Simulation summary

CsAuF6 (R-3m) by PBEsol => volume of the conventional unit cell (hexagonal axes) 450.3 Å³, number of atoms in the cell 24
ZrCoSi3 (zirconium cobalt silicide) (Cmmm) by r2SCAN => volume of the conventional unit cell (Z = 4) 297.0 Å³, volume per atom 14.85 Å³
Ca3(TeO3)2Br2 (C2/m) by r2SCAN+rVV10 => unit cell volume 528.3 Å³, number of formula units Z 2
CoPt2NiSi4 (Pm) by MACE-MPA-0 (machine-learned potential) => volume of the conventional unit cell 108.4 Å³, number of formula units Z 1